First-principles data

With PBEsol, we obtain for Pb₃HgZnS₅ (R3m, rhombohedral) a cell volume V (hexagonal axes) of 856.1 Å³, a number of formula units Z of 3 and a volume per atom of 28.54 Å³.

Calculations on BaPd (Pm-3m) with PBE yield a volume of the unit cell of 59.18 Å³ and a number of atoms in the cell of 2.